r²SCAN predicts that the (100) surface of Ca4O(PO4)2 (P21) (ending in Ca over CaO, 2 O and O) has a surface energy γ of 0.91 J/m².

HSE06 predicts that La2Zr2O7 pyrochlore has a unit-cell parameter a of 10.78 angstrom, a theoretical density of 6.064 g/cc and an average nearest-neighbor distance ⟨d_NN⟩ of 2.163 angstrom. In the lab, La2Zr2O7 (Fd-3m) shows a = 10.793 Å (298 K) and a density of 6.05 g/cm³.

PBEsol gives Cu1 O1 S1 Y1 (R-3m, rhombohedral) a single-crystal elastic constant C13 of 77.06 GPa, a single-crystal elastic constant C33 of 210.1 GPa, a single-crystal elastic constant C44 of 53.67 GPa, a VRH Poisson's ratio of 0.304, a speed of sound (longitudinal, polycrystalline) of 5.999 km/s and a v_t (polycrystal) of 3.181 km/s.

r2SCAN with HSE06 band edges gives C49-TiSi2 in contact with Si(100), with Sb segregation (remark: this method failed its lab check) a barrier height Φ_Bn of 0.68 eV and a barrier height Φ_Bp of 0.44 eV.

r2SCAN+rVV10 with HSE06 band edges predicts that an interstitial H atom in Au1 Rb1 Se1 (Cmcm, orthorhombic) (in the growth that favours it most) has a ΔH_f (E_F = E_VBM + E_g/2) of 1.95 eV.

r²SCAN gives B2 Ba1 Ga2 O7 (Cmcm, orthorhombic) a coefficient of thermal expansion (CTE) in the a direction at 300 K of 6.5 ppm/K, an axial thermal expansivity (1/b)(db/dT) at 300 K of 1.6 ppm/K and an axial thermal expansivity α_c at 300 K of 12.2 ppm/K.

r2SCAN+rVV10 predicts that Bi2 O1 Sr3 (Cmcm, orthorhombic) has a calculated fundamental gap including spin–orbit effects of 0.00 eV.

r²SCAN predicts that the (10-11) surface of Sn2TaNbS4 (P-6m2) (ending in half a plane of S over S and Nb and, on the other side, ending in half a plane of S over Sn, S, S and Ta) has an average surface energy of the two slab faces of 0.91 J/m² and an isotropic part of the mean tensile surface stress of 0.2 N/m.

r2SCAN shifted to the HSE06 gap gives ordered AuIn0.5Ga0.5O3 (C2/c, monoclinic) an absorption threshold for vertical transitions at α = 1 μm⁻¹ of 3.38 eV, a calculated offset of the absorption onset above the band gap of 0.65 eV, an absorption threshold for vertical transitions at α = 10 μm⁻¹ of 3.85 eV, an α_direct at λ = 589 nm of 0.00 per μm and a theoretical maximum power conversion efficiency of a 0.5 μm thick solar cell from direct absorption of 3.9 %.

r2SCAN shifted to the HSE06 gap predicts that O6 Sn1 Te1 Zn1 (P-31c, trigonal) has a calculated offset of the absorption onset above the band gap of 0.39 eV, an absorption threshold for vertical transitions at α = 10 μm⁻¹ of 4.57 eV, an α_direct at λ = 589 nm of 0.00 per μm and a theoretical maximum power conversion efficiency of a 0.5 μm thick solar cell from direct absorption of 5.3 %.

r2SCAN+rVV10 with HSE06 band edges predicts that Pr replacing Ba in Ba1 Bi4 Mg5 (P-3m1, trigonal) (in the growth that favours it most) has a ΔH_f (E_F = E_VBM + E_g/2) of -0.18 eV.

r2SCAN+U gives MnUF6·3H2O (C2/c) a Mn atomic magnetic moment μ(Mn) of 4.23 μB and a U atomic magnetic moment μ(U) of 1.71 μB.